DFT results

monoclinic fergusonite NbLuO4, O 1s core electrons, reference: IrO2, in space group 136 by r2SCAN meta-GGA => electron binding energy with the valence band edge Ev taken as zero 527.91 eV, core-level ΔEb -2.09 eV, ΔBE (initial-state contribution) -3.52 eV, core-hole screening contribution to the binding energy shift 1.43 eV
chalcopyrite GaAgS2, Ag 3d core electrons, reference: silver, in space group 225 by r2SCAN meta-GGA => electron binding energy with the valence band edge Ev taken as zero 367.26 eV, core-level ΔEb -1.04 eV, ΔBE (initial-state contribution) -2.02 eV, core-hole screening contribution to the binding energy shift 0.97 eV
TiZrPb2O6 (space group I4mm), Zr 3d core electrons, reference: zirconium, in space group 194 by r2SCAN meta-GGA => electron binding energy with the valence band edge Ev taken as zero 179.52 eV, core-level ΔEb 0.72 eV, ΔBE (initial-state contribution) -1.24 eV, core-hole screening contribution to the binding energy shift 1.96 eV
TlBO2 (space group P41), B 1s core electrons, reference: ZrB2, in space group 191 by r2SCAN meta-GGA => electron binding energy with the valence band edge Ev taken as zero 189.47 eV, core-level ΔEb 1.57 eV, ΔBE (initial-state contribution) -1.08 eV, core-hole screening contribution to the binding energy shift 2.65 eV
Sb4Se3S3 (space group P21/m), Sb 3d core electrons, reference: antimony, in space group 166 by r2SCAN meta-GGA => electron binding energy with the valence band edge Ev taken as zero 528.55 eV, core-level ΔEb 0.35 eV, ΔBE (initial-state contribution) -0.31 eV, core-hole screening contribution to the binding energy shift 0.66 eV